At the WC level, barium yttrium oxide (space group Fd-3m) shows a unit cell volume (Z = 8) of 974.8 Å³. According to r²SCAN, MgCd₂Se₃ (space group P3m1) has a unit cell volume (Z = 1) of 167.9 Å³. According to PBEsol, HfAgAu₃ (space group Amm2) (remark: doubtful: it relaxed to a cell whose proportions differ from the given one's by over 8%) has a unit cell volume of 352.2 Å³ and a number of formula units Z of 4. According to PBE, K₂AgBi (space group Cmcm) has a unit cell volume of 592.3 Å³, a number of formula units Z of 4 and a volume per atom of 37.02 Å³.